Computed values

- Ni2AlSi3 (P-4m2): PBEsol smallest principal value of the phonon-limited resistivity tensor at 300 K 5.83 uOhm cm, ratio of the resistivity along the least conductive direction to that along the most conductive 1.04, electron-phonon resistivity at 77 K in the Ziman approximation 0.51 uOhm cm, phonon-limited TCR at 300 K 0.42 % per K, τ_Drude(300 K) 22.9 fs, plasma frequency (PBEsol) 6.01 eV
- Ti3B2C2 (R-3m): r2SCAN smallest principal value of the phonon-limited resistivity tensor at 300 K 8.97 uOhm cm, ratio of the resistivity along the least conductive direction to that along the most conductive 1.03, phonon-limited resistivity at 77 K from the Ziman formula (r2SCAN) 0.26 uOhm cm, phonon-limited (1/ρ)(dρ/dT) at T = 300 K from r2SCAN 0.558 % per K, Drude relaxation time at 300 K (r2SCAN) 36.6 fs, plasma energy ħω_p (r2SCAN) 3.82 eV
- K2SrCu (P-3m1): r2SCAN smallest principal value of the phonon-limited resistivity tensor at 300 K 6.12 uOhm cm, ratio of the resistivity along the least conductive direction to that along the most conductive 1.67, phonon-limited resistivity at 77 K from the Ziman formula (r2SCAN) 1.46 uOhm cm, phonon-limited (1/ρ)(dρ/dT) at T = 300 K from r2SCAN 0.344 % per K, Drude relaxation time at 300 K (r2SCAN) 46.5 fs, plasma energy ħω_p (r2SCAN) 3.86 eV
- CaZnGe (P6_3/mmc): PBEsol smallest principal value of the phonon-limited resistivity tensor at 300 K 48.19 uOhm cm, ratio of the resistivity along the least conductive direction to that along the most conductive 4.63, electron-phonon resistivity at 77 K in the Ziman approximation 12.38 uOhm cm, phonon-limited TCR at 300 K 0.35 % per K, τ_Drude(300 K) 24.2 fs, plasma frequency (PBEsol) 1.76 eV
- Ti2InB2 (P-6m2): PBEsol smallest principal value of the phonon-limited resistivity tensor at 300 K 10.98 uOhm cm, ratio of the resistivity along the least conductive direction to that along the most conductive 2.92, electron-phonon resistivity at 77 K in the Ziman approximation 1.29 uOhm cm, phonon-limited TCR at 300 K 0.42 % per K, τ_Drude(300 K) 27.2 fs, plasma frequency (PBEsol) 3.58 eV
- Ni3InPbS2 (R-3m): PBEsol smallest principal value of the phonon-limited resistivity tensor at 300 K 28.62 uOhm cm, ratio of the resistivity along the least conductive direction to that along the most conductive 2.86, electron-phonon resistivity at 77 K in the Ziman approximation 6.21 uOhm cm, phonon-limited TCR at 300 K 0.37 % per K, τ_Drude(300 K) 11.6 fs, plasma frequency (PBEsol) 3.40 eV
- WCoP2 (P6_3/mmc): PBEsol smallest principal value of the phonon-limited resistivity tensor at 300 K 20.11 uOhm cm, ratio of the resistivity along the least conductive direction to that along the most conductive 1.47, electrical resistivity of a square nanowire 8 nm wide at 300 K 28.8 uOhm cm
- ZnAl (P4/nmm): PBEsol smallest principal value of the phonon-limited resistivity tensor at 300 K 3.58 uOhm cm, ratio of the resistivity along the least conductive direction to that along the most conductive 1.51, electron-phonon resistivity at 77 K in the Ziman approximation 0.60 uOhm cm, phonon-limited TCR at 300 K 0.369 % per K, τ_Drude(300 K) 11.4 fs, plasma frequency (PBEsol) 10.31 eV
- KCu10Se2 (P4/mmm): PBEsol smallest principal value of the phonon-limited resistivity tensor at 300 K 12.94 uOhm cm, ratio of the resistivity along the least conductive direction to that along the most conductive 5.20, electron-phonon resistivity at 77 K in the Ziman approximation 3.35 uOhm cm, phonon-limited TCR at 300 K 0.351 % per K, τ_Drude(300 K) 18.4 fs, plasma frequency (PBEsol) 3.88 eV
- molybdenum hemicarbide (P-31m): PBEsol smallest principal value of the phonon-limited resistivity tensor at 300 K 40.01 uOhm cm, ratio of the resistivity along the least conductive direction to that along the most conductive 1.07, electron-phonon resistivity at 77 K in the Ziman approximation 5.24 uOhm cm, phonon-limited TCR at 300 K 0.40 % per K, τ_Drude(300 K) 5.6 fs, plasma frequency (PBEsol) 4.64 eV
- La3SiCl3 (Pm-3m): PBEsol smallest principal value of the phonon-limited resistivity tensor at 300 K 43.18 uOhm cm, ratio of the resistivity along the least conductive direction to that along the most conductive 1.00, electron-phonon resistivity at 77 K in the Ziman approximation 6.94 uOhm cm, phonon-limited TCR at 300 K 0.37 % per K, τ_Drude(300 K) 11.0 fs, plasma frequency (PBEsol) 3.21 eV
- CoNiBeSi2 (P3m1): PBEsol smallest principal value of the phonon-limited resistivity tensor at 300 K 6.32 uOhm cm, ratio of the resistivity along the least conductive direction to that along the most conductive 1.54, electron-phonon resistivity at 77 K in the Ziman approximation 0.49 uOhm cm, phonon-limited TCR at 300 K 0.438 % per K, τ_Drude(300 K) 28.4 fs, plasma frequency (PBEsol) 4.91 eV
- LiCd2Bi (P4/mmm): r2SCAN smallest principal value of the phonon-limited resistivity tensor at 300 K 11.64 uOhm cm, ratio of the resistivity along the least conductive direction to that along the most conductive 1.61, phonon-limited resistivity at 77 K from the Ziman formula (r2SCAN) 3.55 uOhm cm, phonon-limited (1/ρ)(dρ/dT) at T = 300 K from r2SCAN 0.34 % per K, Drude relaxation time at 300 K (r2SCAN) 5.3 fs, plasma energy ħω_p (r2SCAN) 7.68 eV
- BaYbIn4 (P-6m2): PBEsol smallest principal value of the phonon-limited resistivity tensor at 300 K 37.73 uOhm cm, ratio of the resistivity along the least conductive direction to that along the most conductive 2.73, electron-phonon resistivity at 77 K in the Ziman approximation 10.64 uOhm cm, phonon-limited TCR at 300 K 0.34 % per K
- WNi4 (I4/m): PBEsol smallest principal value of the phonon-limited resistivity tensor at 300 K 19.58 uOhm cm, ratio of the resistivity along the least conductive direction to that along the most conductive 1.65, electron-phonon resistivity at 77 K in the Ziman approximation 3.04 uOhm cm, phonon-limited TCR at 300 K 0.381 % per K, τ_Drude(300 K) 17.4 fs, plasma frequency (PBEsol) 3.25 eV
- scandium monobismuthide (P6_3/mmc): r2SCAN smallest principal value of the phonon-limited resistivity tensor at 300 K 21.51 uOhm cm, ratio of the resistivity along the least conductive direction to that along the most conductive 1.37, phonon-limited resistivity at 77 K from the Ziman formula (r2SCAN) 3.52 uOhm cm, phonon-limited (1/ρ)(dρ/dT) at T = 300 K from r2SCAN 0.36 % per K, Drude relaxation time at 300 K (r2SCAN) 42.8 fs, plasma energy ħω_p (r2SCAN) 2.20 eV
- YMgHg2 (Fm-3m): PBEsol smallest principal value of the phonon-limited resistivity tensor at 300 K 10.54 uOhm cm, ratio of the resistivity along the least conductive direction to that along the most conductive 1.00, electron-phonon resistivity at 77 K in the Ziman approximation 2.19 uOhm cm, phonon-limited TCR at 300 K 0.35 % per K, τ_Drude(300 K) 14.0 fs, plasma frequency (PBEsol) 5.76 eV
- BaNi2Si (P63/mmc): PBEsol smallest principal value of the phonon-limited resistivity tensor at 300 K 15.90 uOhm cm, ratio of the resistivity along the least conductive direction to that along the most conductive 12.71, electron-phonon resistivity at 77 K in the Ziman approximation 3.93 uOhm cm, phonon-limited TCR at 300 K 0.36 % per K, τ_Drude(300 K) 8.5 fs, plasma frequency (PBEsol) 5.01 eV
- perovskite-type Sc3InB: PBEsol smallest principal value of the phonon-limited resistivity tensor at 300 K 99.85 uOhm cm, ratio of the resistivity along the least conductive direction to that along the most conductive 1.00, electron-phonon resistivity at 77 K in the Ziman approximation 13.48 uOhm cm, phonon-limited TCR at 300 K 0.40 % per K, τ_Drude(300 K) 7.2 fs, plasma frequency (PBEsol) 2.61 eV
- ScMnNi2 (Fm-3m): PBEsol smallest principal value of the phonon-limited resistivity tensor at 300 K 16.75 uOhm cm, mean spin polarisation of the phonon-limited current 0.0 %, magnitude of the mean spin polarization P of the phonon-limited conductivity 0.0 %, maximum spin polarization of the phonon-limited current over all directions 0.0 %
- Li2IrPd (R-3m): PBEsol smallest principal value of the phonon-limited resistivity tensor at 300 K 4.96 uOhm cm, ratio of the resistivity along the least conductive direction to that along the most conductive 49.78, electron-phonon resistivity at 77 K in the Ziman approximation 1.28 uOhm cm, phonon-limited TCR at 300 K 0.358 % per K, τ_Drude(300 K) 16.1 fs, plasma frequency (PBEsol) 6.43 eV
- RbAuZn2 (R-3m): PBEsol smallest principal value of the phonon-limited resistivity tensor at 300 K 11.13 uOhm cm, ratio of the resistivity along the least conductive direction to that along the most conductive 11.61, electron-phonon resistivity at 77 K in the Ziman approximation 3.59 uOhm cm, phonon-limited TCR at 300 K 0.34 % per K, τ_Drude(300 K) 10.6 fs, plasma frequency (PBEsol) 5.37 eV
- YMgPd2 (Fm-3m): PBEsol smallest principal value of the phonon-limited resistivity tensor at 300 K 14.80 uOhm cm, ratio of the resistivity along the least conductive direction to that along the most conductive 1.00, electron-phonon resistivity at 77 K in the Ziman approximation 3.29 uOhm cm, phonon-limited TCR at 300 K 0.34 % per K, τ_Drude(300 K) 8.6 fs, plasma frequency (PBEsol) 6.20 eV
- ThPt2 (I4/mmm): PBEsol smallest principal value of the phonon-limited resistivity tensor at 300 K 5.19 uOhm cm, ratio of the resistivity along the least conductive direction to that along the most conductive 1.53, electron-phonon resistivity at 77 K in the Ziman approximation 1.17 uOhm cm, phonon-limited TCR at 300 K 0.35 % per K, τ_Drude(300 K) 31.5 fs, plasma frequency (PBEsol) 5.14 eV